Calculated properties

Al5AsSb4 (Imm2)
functional: PBEsol
longitudinal speed of sound in a polycrystal: 4.843 km/s
transverse speed of sound in a polycrystal: 2.711 km/s
elastic Debye temperature: 296.0 K

Co3Cr (Pmmn), keeping the CrRu3 lattice
functional: PBEsol
remark: doubtful
longitudinal speed of sound in a polycrystal: 4.154 km/s
transverse speed of sound in a polycrystal: 3.043 km/s
elastic Debye temperature: 417.0 K

MoW2V2Ta (Amm2)
functional: PBEsol
longitudinal speed of sound in a polycrystal: 5.175 km/s
transverse speed of sound in a polycrystal: 2.524 km/s
elastic Debye temperature: 342.0 K

TlK2NaBr4 (Cmmm)
functional: PBEsol
longitudinal speed of sound in a polycrystal: 2.713 km/s
transverse speed of sound in a polycrystal: 1.462 km/s
elastic Debye temperature: 151.8 K

D03 YMg3 (Fm-3m)
functional: r2SCAN
longitudinal speed of sound in a polycrystal: 5.470 km/s
transverse speed of sound in a polycrystal: 3.277 km/s
elastic Debye temperature: 372.5 K

In2Tl2RbCs3Te4 (Pm)
functional: PBEsol
longitudinal speed of sound in a polycrystal: 2.070 km/s
transverse speed of sound in a polycrystal: 1.055 km/s
elastic Debye temperature: 100.8 K

AlZnNi3Sr (P2/m)
functional: PBEsol
longitudinal speed of sound in a polycrystal: 5.186 km/s
transverse speed of sound in a polycrystal: 2.829 km/s
elastic Debye temperature: 377.7 K

zinc-blende CdS (F-43m)
functional: PBEsol0
longitudinal speed of sound in a polycrystal: 4.340 km/s
transverse speed of sound in a polycrystal: 1.970 km/s
elastic Debye temperature: 227.2 K
lab value: CdS (P63mc): Debye temperature 210 K (300 K); CdS (hexagonal, class 6mm, P63mc): transverse speed of sound 1800 m/s (piezoelectrically stiffened shear mode v4D); CdS (wurtzite, P63mc): longitudinal speed of sound 4.24 km/s

TlLiC (F-43m)
functional: PET-OMat-S (machine-learned potential)
longitudinal speed of sound in a polycrystal: 4.094 km/s
transverse speed of sound in a polycrystal: 2.505 km/s
elastic Debye temperature: 336.9 K

LuLaO3 (Pmn21)
functional: PBEsol
longitudinal speed of sound in a polycrystal: 4.725 km/s
transverse speed of sound in a polycrystal: 2.288 km/s
elastic Debye temperature: 320.4 K